Computed values

tetragonal BiGa2P in I-42d; r2SCAN+rVV10; cell volume V (Z = 4): 400.0 Å³
rhombohedral Se in R-3; r2SCAN+D3(BJ); cell volume V (hexagonal axes, 18 atoms): 491.1 Å³; volume per atom: 27.28 Å³